First-principles data

Zn<sub>3</sub>Hf<sub>5</sub> (P4/mmm), -2% biaxial strain parallel to (001) | DFT-PBEsol (remark: doubtful) | E(ε) − E(0): 3.363 meV per atom
TiS3 (P21/m), +1.5% shear strain between [010] and [001] | rev-vdW-DF2 | E(ε) − E(0): 0.273 meV per atom | stress in shear: 0.330 GPa
Rh<sub>3</sub>Nb (Pm-3m), -1% biaxial strain parallel to (111) | PET-OMat-S (machine-learned potential) | E(ε) − E(0): 5.079 meV per atom | average in-plane normal stress (+ tensile, − compressive): -5.641 GPa
β-barium hexafluorozirconate, +1.5% biaxial strain parallel to (001) | DFT-r2SCAN | E(ε) − E(0): 2.737 meV per atom | average in-plane normal stress (+ tensile, − compressive): 1.951 GPa
InTe (indium monotelluride) (R3m), -1.5% biaxial strain parallel to (0001) | rev-vdW-DF2 | E(ε) − E(0): 3.176 meV per atom | average in-plane normal stress (+ tensile, − compressive): -0.904 GPa
ZrKCs<sub>2</sub>OH<sub>5</sub> (I4mm), under uniaxial strain of -1% in the [100] direction | DFT-PBEsol | E(ε) − E(0): 0.195 meV per atom | longitudinal stress in uniaxial tension (+) or compression (−): -0.314 GPa
γ-germanium nitride (Fd-3m), under uniaxial strain of -1% in the [001] direction | DFT-PBEsol | E(ε) − E(0): 0.883 meV per atom | longitudinal stress in uniaxial tension (+) or compression (−): -2.834 GPa
Mo<sub>3</sub>SSe<sub>5</sub> (Cm), +0.75% biaxial strain parallel to (001) | MACE-MPA-0+D3(BJ) (machine-learned potential) | E(ε) − E(0): 0.964 meV per atom | average in-plane normal stress (+ tensile, − compressive): 1.021 GPa
SnGe (Imm2), shear strain of +3.38% between the [010] and [100] directions | PET-MAD-S 1.6+D3(BJ) (machine-learned potential) | E(ε) − E(0): 2.171 meV per atom | stress in shear: 0.766 GPa
PbO<sub>2</sub> (lead dioxide) (I4<sub>1</sub>/amd), +3% equibiaxial strain in (100), other strain components zero | DFT-HSE06 | E(ε) − E(0): 23.03 meV per atom | average in-plane normal stress (+ tensile, − compressive): 7.223 GPa
Cu<sub>2</sub>Ca<sub>2</sub>AsSb (P-6m2), +2.4% equibiaxial strain in (10-10), other strain components zero | MACE-MPA-0 (machine-learned potential) | E(ε) − E(0): 9.481 meV per atom | average in-plane normal stress (+ tensile, − compressive): 2.696 GPa
GeBi<sub>6</sub>Te<sub>10</sub> (R-3m), -3.6% biaxial strain parallel to (0001) | rev-vdW-DF2 | E(ε) − E(0): 18.74 meV per atom | average in-plane normal stress (+ tensile, − compressive): -2.536 GPa